Simulation summary

## Li2O6TiV2 (space group P-1, no. 2)
r²SCAN+U results
nearest neighbours (Ti–O): 1.96 Å
nearest neighbours (V–O): 1.98 Å
nearest neighbours (Li–O): 2.08 Å